Calculated properties

La3AlO6 in No. 36 / r²SCAN / E_hull 23 meV atom⁻¹ / cohesive energy (E_coh) 6.87 eV per atom / crystal density 5.76 g/cm3